First-principles data

[DFT (r2SCAN)] monoclinic RbC4N5 [P2_1/c]: vibrational entropy (50 K) = 37 J/(mol K), vibrational entropy (100 K) = 86 J/(mol K), vibrational entropy (200 K) = 157 J/(mol K), vibrational entropy (298 K) = 210 J/(mol K), vibrational entropy (600 K) = 328 J/(mol K), vibrational entropy (1000 K) = 435 J/(mol K)
[r2SCAN+rVV10] monoclinic Li2Sn(OH)6·2H2O [P2_1/c]: vibrational entropy (50 K) = 13 J/(mol K), vibrational entropy (100 K) = 50 J/(mol K), vibrational entropy (200 K) = 143 J/(mol K), vibrational entropy (298 K) = 231 J/(mol K), vibrational entropy (600 K) = 449 J/(mol K), vibrational entropy (1000 K) = 653 J/(mol K)